First-principles data

Compound; Space group; System; Method; Result
OsNbLiSi; F-43m; -; PBEsol; lowest ω_opt(Γ) (< 0 if imaginary) 216.4 cm^-1
K2NiF4-type CoLa2O4; -; -; r²SCAN+U; bulk modulus B0 153 GPa
Tb2SmNa3S6; C2/m; -; r2SCAN; "NN Tb–S separation 2.76 Å; NN Sm–S separation 2.80 Å; NN Na–S separation 2.90 Å"
Zr3Te2; I4/mmm; -; r²SCAN+rVV10; "Zr 4d PDOS at EF (states/eV/Zr atom) 0.54; Te 5s PDOS at EF (states/eV/Te atom) 0.013; Te 5p PDOS at EF (states/eV/Te atom) 0.056"
GaRh6Cr; P4/mmm; -; r2SCAN; electronic density of states at the Fermi level N(EF) 0.83 per eV per atom
CaSbS2I; C2/m; -; r²SCAN+rVV10; "avg. Bader charge (Ca) 1.52 e; avg. Bader charge (Sb) 1.28 e; avg. Bader charge (S) -1.05 e; avg. Bader charge (I) -0.70 e"
Rh2SiSb; Pmn21; -; r2SCAN; "Si-site Vzz 3.24 ×10²¹ V/m²; (Vxx − Vyy)/Vzz at the Si site 0.71; Sb-site Vzz -14.1 ×10²¹ V/m²; (Vxx − Vyy)/Vzz at the Sb site 0.41; Sb quadrupolar coupling constant CQ (absolute value) 185 MHz; highest ν_NQR(Sb) 53.8 MHz"
ZnMgLa (11-21) surface; P-62m; terminated by MgZn over La; r2SCAN; work function φ 3.5 eV
Pb3Mg2S3Se2; R-3m; -; SOGGA; formation energy per atom -0.8 eV atom⁻¹
ZnCoMn; I4mm; -; r2SCAN; magnetic moment per atom 1.6 μB per atom
SrAg10Zn2; Fmmm; -; r2SCAN; "Sr 4d PDOS at EF (states/eV/Sr atom) 0.53; Ag 4d PDOS at EF (states/eV/Ag atom) 0.035; Zn 3d PDOS at EF (states/eV/Zn atom) 0.007"
KSeO4; P-1; -; PBEsol; V/N 18 Å³ per atom